Computed values

Task: estimate the HSEsol result for K2ZnSb2Te5 (P21/m).
Answer: unit cell volume (20 atoms) 695.2 Å³ and volume per atom 34.76 Å³

Task: estimate the r2SCAN meta-GGA result for Li4SmPb2 (Imma).
Answer: unit cell volume (28 atoms) 633.6 Å³

Task: estimate the SevenNet-0+D3(BJ) (machine-learned potential) result for Cs2TeO4 (I-42m).
Answer: unit cell volume 472.2 Å³ and number of atoms in the cell 14

Task: estimate the r2SCAN meta-GGA result for Gd3AlO6 (Cmc2_1).
Answer: unit cell volume 545.2 Å³ and number of atoms in the cell 40